r2SCAN+rVV10 predicts that Fr4H2S (I-42d) has a calculated minimum direct energy gap of 2.95 eV, a calculated band gap in the presence of spin-orbit coupling of 2.72 eV and a calculated SOC-corrected minimum direct gap of 2.89 eV.
r2SCAN+rVV10 gives Ge$_2$SbS$_3$ (P2$_1$/m) (remark: without LO-TO splitting) a maximum zone-center phonon frequency (no LO-TO splitting) of 363 cm^-1.
r2SCAN+rVV10 gives BiSb3O4Br4 (Amm2) an energy per unit area required to peel a layer from the bulk of 19.3 meV Å⁻², a monolayer ionization potential of 6.948 eV, a net magnetic moment per unit area of a freestanding monolayer of 0 μB per nm², a calculated monolayer E$_g$,dir − E$_g$ of 0.04 eV and a calculated band gap shift of the free-standing single layer relative to the bulk of 0.23 eV.
DFT (r2SCAN) gives Zn$_2$Au$_4$Mg$_3$ (C2/m) a hyperbolic bandwidth of 0.00 eV and a mean ε2 over 800–2500 nm (interband only, no Drude term) of 45.
DFT (r2SCAN) predicts that Pd14PtBi (Amm2) has a density of states at the Fermi energy of 1.34 per eV per atom.
DFT-PBEsol gives Pb$_2$Se$_7$O$_{16}$ (P1) a calculated band gap of 3.07 eV.
DFT (r2SCAN) gives Ni$_4$La$_2$Sb$_3$As (P$\bar{4}$m2) a wavelength of the dip in reflectivity of 400 nm and a reflectance at the local minimum of the reflection spectrum of 39 %.
r2SCAN+U gives CaV$_2$P$_3$O$_{12}$ (C2) a mean Bader atomic volume of calcium of 13.1 Å^3, a mean Bader atomic volume of vanadium of 7.3 Å^3, a mean Bader atomic volume of phosphorus of 2.8 Å^3 and a mean Bader atomic volume of oxygen of 15.7 Å^3.
DFT (r2SCAN) gives Zr4RhZn (I422) an imaginary part of the interband dielectric function at 3 eV of 15 and an imaginary part of the interband dielectric function at 5 eV of 8.6.
r2SCAN + SOC predicts that sperrylite (PtAs$_2$) (remark: The undoped crystal's own electrons and holes change the coefficient by 10 μV/K or more up to 10¹⁹ per cm³ at 600 K and up to 10¹⁹ at 900 K, and the second set's often at heavier doping and lower temperature too. Those values hang on the gap, and on giving electrons and holes the same relaxation time. r2SCAN usually makes a gap too narrow. HSE06 gives these bands a gap of 0.64 eV) has an intrinsic conductivity per unit relaxation time (σ/τ) at T = 300 K of 0.0027 ×10¹⁸ per Ω m s, an intrinsic conductivity per unit relaxation time (σ/τ) at T = 600 K of 0.30 ×10¹⁸ per Ω m s and an intrinsic conductivity per unit relaxation time (σ/τ) at T = 900 K of 1.8 ×10¹⁸ per Ω m s.
r2SCAN + SOC gives n-type carriers in WSr$_2$O$_5$ (C2/c) a thermopower S with 1e+18 carriers/cm³ at 900 K of -712 μV/K, a thermopower S with 1e+19 carriers/cm³ at 900 K of -514 μV/K, a thermopower S with 1e+20 carriers/cm³ at 900 K of -321 μV/K and a thermopower S with 1e+21 carriers/cm³ at 900 K of -153 μV/K.
r2SCAN+SOC gives W$_{10}$AlNb (P$\bar{1}$) an electronic density of states near the Fermi level (within about 0.4 eV) of 0.474 states/eV per atom.
r2SCAN+rVV10 shifted to the HSE06 gap predicts that Bi$_4$Se$_5$S (C2/m) has a calculated absorption onset energy minus bandgap of 0.57 eV, a direct absorption onset at α = 10 μm⁻¹ of 1.36 eV, an optical absorption coefficient for vertical transitions at a wavelength of 589 nm of 43 per μm and a maximum theoretical PV efficiency for a 0.5-micrometer-thick absorber (direct absorption only) of 10.3 %.
DFT (r2SCAN) predicts that a random alloy of BiV0.25As0.75O4 (I41/a) has a mixing enthalpy of -1.0 meV atom⁻¹, a regular solution parameter Ω of -0.031 eV per shared site, a mass per unit volume of 7.47 g/cm^3 and a (V − V$_{Vegard}$)/V$_{Vegard}$ of 0.0 %.
DFT (r2SCAN) gives Cd2SnSiP4 (I-4) an elastic stiffness C11 of 108 GPa, an elastic stiffness C12 of 54.1 GPa, an elastic stiffness C13 of 58.9 GPa, an elastic stiffness C33 of 98.4 GPa, an elastic stiffness C44 of 48.8 GPa and an elastic stiffness C66 of 46.2 GPa.
r2SCAN+rVV10 gives HgBa$_2$Te$_2$F$_2$ (P$\bar{4}$m2) an E$_{hull}$ of 0.0 meV atom⁻¹, a crystal binding energy relative to isolated atoms of 4.20 eV atom⁻¹, a mass per unit volume of 6.56 g/cm^3 and a DFT+SOC formation energy of -2.492 eV atom⁻¹.